Calculated properties

Task: estimate the r2SCAN+rVV10 with HSE06 band edges result for Mg on In's site in InAsS3 (Cmc21).
Answer: E(0/-) - E_VBM 0.01 eV and E_CBM - E(0/-) 1.49 eV

Q: What does SevenNet-0 (machine-learned potential) give for Ti3V2CrN6 (C2/m, monoclinic)?
A: The cell volume per atom is 9 Å^3/atom.

Task: estimate the optB86b-vdW result for SiS2 (P2_1/c, monoclinic).
Answer: heat of formation -0.7 eV atom⁻¹
Measurements on SiS2 (Ibam) find a formation enthalpy of -0.8658 eV/atom (298 K).

Task: estimate the r2SCAN result for Ba2YCu2CoO7 (Pmmm).
Answer: heat of formation -2.1 eV atom⁻¹

Q: What does r2SCAN50 give for AgAuS (P2_1/m, monoclinic)?
A: The calculated bandgap is 2.9 eV.

Q: What does r2SCAN give for CaLaNiCu (Amm2, orthorhombic) (-4.5% uniaxial strain along [001], other dimensions held)?
A: The lowest zone-center optical phonon frequency (negative if imaginary) is 81.91 cm-1.

Task: estimate the r2SCAN result for CuTeF6 (P-1, triclinic).
Answer: elastic constant C44 24.7 GPa, elastic constant C55 29.6 GPa, elastic constant C66 18.8 GPa, elastic constant C14 12.7 GPa, elastic constant C15 4.3 GPa and elastic constant C16 3.4 GPa

Task: estimate the r2SCAN+rVV10 result for Co2Si (101) on Tm2O3 (110).
Answer: shortest nearest-neighbor distance across the interface 1.68 Å and interface dipole Δ 2.63 eV

Q: What does r2SCAN+rVV10 give for C12H23PSe (P-1, triclinic)?
A: The electron effective mass m* along a direction tilted 5° from the reciprocal axis a* is 0.97 m_0, the electron m* at 16° relative to [011] is 3.3 m_0 and the electron m* at 10° relative to [01−1] is 4.7 m_0.

Task: estimate the r2SCAN+rVV10 shifted to the HSE06 gap result for hexagonal antiperovskite Ba3SbN (P63/mmc).
Answer: calculated absorption onset energy minus bandgap 0.24 eV, E_onset (direct absorption, α = 10/μm) 2.02 eV, α_dir(589 nm) 12 per μm and ideal solar cell efficiency for a 0.5 μm thick absorber with direct absorption only 24.5 %

Task: estimate the r2SCAN+rVV10 result for NaLiZnTe2 (P2/m, monoclinic).
Answer: net spin moment 0.0 Bohr magnetons per atom

Q: What does r2SCAN+rVV10 give for the VAgP2S6 bilayer?
A: The interlayer normal stiffness is 48.9 GPa/nm, the interlayer shear force constant per unit area is 11.6 GPa/nm and the vdW gap between facing atomic planes is 2.823 Å.

Task: estimate the r2SCAN result for AgPtTeO6 (C2/c, monoclinic) (remark: without LO-TO splitting).
Answer: ω_max(Γ) 658 cm-1

Task: estimate the r2SCAN+rVV10 result for CuSb2Xe4F20 (I-4, tetragonal).
Answer: heat of formation -1.6 eV atom⁻¹

Q: What does r2SCAN+rVV10 give for LaSn3S6 (P2_1/m, monoclinic)?
A: The (ρλ)_max (worst transport axis) is 105 ×10⁻¹⁶ Ω m².

Task: estimate the r2SCAN result for TiMn2 (P63/mmc).
Answer: max. atomic-sphere spin moment m_s 2.85 μB and energy of the lowest competing magnetic order relative to the lowest altermagnetic order -101 meV per magnetic atom